First-principles data

SrNiSO6 [P312, #149], +1% biaxial strain parallel to (0001) by HSE06+BSE => lowest dipole-allowed exciton energy 2.248 eV
LiRhSi2O6 [R3] by G0W0+BSE => lowest dipole-allowed exciton energy 2.880 eV, BSE refractive index at 589 nm 1.988
CoAsO4 [C2/m], at 4 GPa by G0W0+BSE => lowest dipole-allowed exciton energy 2.659 eV